Mg9Sn5 (R-3) by DFT-r2SCAN (remark: metallic, and in good metals electrons carry most of the heat) → Pugh ratio (K/G) 1.50, longitudinal sound velocity v_L 4.71 km s⁻¹, shear wave velocity 2.80 km s⁻¹, average acoustic velocity 3.10 km s⁻¹, T_D 319 K, κ_L,min 0.69 W m⁻¹ K⁻¹
rhombohedral GaHf4S8 (R-3m, rhombohedral) by DFT-r2SCAN → product of resistivity and electron mean free path along the least favourable axis 882 ×10⁻¹⁶ Ω m²